Meep, on r2SCAN gives intermetallic Nd$_{11}$Rh$_{4}$Cd$_{9}$ [Cmmm] a dense-line contrast of the mask of 93.3 % and a reticle-induced offset in best focus between two pitches of 13.5 nm.
r2SCAN gives an Y/GaN(000-1) stack a specific interface energy γ$_{i}$ of -3.32 J/m2.
r2SCAN+rVV10 gives bismuth magnesium fluoride (Bi$_{2}$MgF$_{12}$) [P-1] an electron effective mass m* along a direction tilted 3° from the reciprocal axis b* of 0.94 mₑ, an effective electron mass at 5° to the [10−1] direction of 0.99 mₑ and an electron m* at 25° relative to the a axis of 1.1 mₑ.
r2SCAN+rVV10 gives cesium thallium telluride (CsTlTe$_{2}$) [I4/mcm] an electron effective mass m$_{n}$* (density of states) of 0.27 mₑ, an effective conduction band density of states (300 K) of 3.5e+18 per cm³, a spacing of the two lowest CBs of 1.40 eV, an effective mass (holes) of 0.97 mₑ, a density-of-states mass m$_{d}$* for holes of 1.7 mₑ and a VB effective density of states at room temperature of 5.8e+19 per cm³.
r2SCAN+rVV10 gives Fd-3m Si(110) on Cc Cu2GeSe3(010) a separation work of 2.16 J/m2, a minimum atom–atom distance between film and substrate of 2.24 Å and an interface dipole of -0.0867 eV.
r2SCAN+rVV10 predicts that Al$_{2}$SeTe$_{2}$ [Imm2] (T = 300 K) has a median phonon mean free path for heat conduction of 53 nm, a thermal-conductivity-weighted median phonon group velocity of 1.8 km/s and a median heat-carrier lifetime of 28 ps.
PBEsol predicts that scandium chromium carbide (Sc$_{3}$CrC$_{3}$) [Cmcm] has a mean atomic volume of 13.0 Å^3/atom.
r2SCAN gives intermetallic ZrPdIn [P-62m] a density of states at the Fermi energy of 0.44 per eV per atom.
LDA gives rock-salt zirconium carbide [Fm-3m] (-3% (110) biaxial strain) a lowest Γ-point phonon frequency excluding acoustic modes (imaginary reported as negative) of 448.7 cm^-1.
HSE06 predicts that CB electrons in rhombohedral NdRbTe2 [R-3m, no. 166] has a thermopower at 900 K for a doping level of 1e+18 cm⁻³ of -673 μV/K, a thermopower at 900 K for a doping level of 1e+19 cm⁻³ of -475 μV/K, a thermopower at 900 K for a doping level of 1e+20 cm⁻³ of -281 μV/K and a thermopower at 900 K for a doping level of 1e+21 cm⁻³ of -114 μV/K.
r2SCAN predicts that yttrium palladium aluminum germanide (Y$_{2}$Pd$_{3}$AlGe$_{4}$) [P-4m2] has a calculated VBM–CBM gap of 0.00 eV.
LDA predicts that intermetallic YNi$_{3}$Ag$_{2}$ [P6/mmm] has a density of states within about 0.2 eV of the Fermi energy of 0.747 states/eV per atom.